compound & case & theory & remark & migration energy for three-dimensional diffusion [eV] \\
\hline
ZnSe & migration of the He interstitial, zinc-blende, net charge 0 & RPA+ on HSE06's orbitals & this method missed its lab check & 0.65 \\